Within r²SCAN, Ca2CoIrN2 (Pmmm) is found to have a conventional cell volume of 94.38 Å³ and a number of atoms in the cell of 6.
SnTaO3 (C2) was studied in r²SCAN, where its volume of the unit cell equals 335.3 Å³, its number of atoms in the cell equals 20 and its volume per atom equals 16.77 Å³.
Within PET-OMAD-S (machine-learned potential), Al4Nb3C6 (R-3m) is found to have a conventional cell volume (hexagonal axes) of 436.5 Å³ and a number of formula units Z of 3.
Al2CS (R3m) was studied in LDA (remark: doubtful), where its unit cell volume (hexagonal axes, Z = 3) equals 180.1 Å³.
Within LDA, ordered KCl0.5Br0.5 (R-3m) is found to have a unit cell volume (hexagonal axes) of 359.9 Å³ and a number of atoms in the cell of 12.
NiCuSb2 (P-3m1) was studied in r²SCAN, where its cell volume V equals 73.04 Å³ and its number of atoms in the cell equals 4.
orthorhombic tridymite (SiO2) (C2221) was studied in PBEsol, where its cell volume V equals 364.7 Å³ and its number of formula units Z equals 8.
Within r²SCAN, MgCd3Se2Te2 (P3m1) is found to have a cell volume V (8 atoms) of 253.4 Å³.